Simulation summary

formula, space group, method, formation energy [eV per atom]
orthorhombic La₃V₄O₁₂ (lanthanum vanadium oxide), "Pmmm, No. 47", DFT (PBE), -2.86